{"formula": "Cu2FeGaO4 (copper iron gallium oxide)", "sg": "P-3m1", "xc": "r²SCAN+U shifted to the HSE06 gap", "n_⊥c (λ = 589 nm)": 3.11, "refractive index for 589 nm light polarised parallel to the c-axis": 2.83}
{"formula": "Nb2Sb2S7", "sg": "Imm2", "xc": "r²SCAN+rVV10 shifted to the HSE06 gap", "refractive index n along [100] at λ = 589 nm": 3.15, "refractive index at 589 nm for light polarized along b": 4.82, "refractive index for 589 nm light polarised parallel to the c-axis": 3.02}